Computed values

1. F8PbPt (R-3, #148), spin polarization neglected: r2SCAN+rVV10 ρ 7.47 g/cm³, atomization energy per atom 3.39 eV per atom
2. AlMoRu2 (Fm-3m, #225): GGA-PBEsol ρ 9.727 g/cm³, average nearest-neighbor distance ⟨dNN⟩ 2.622 Å, lattice constant a 6.055 Å, Mo-site bond length averaged over the 8 nearest neighbours 2.622 Å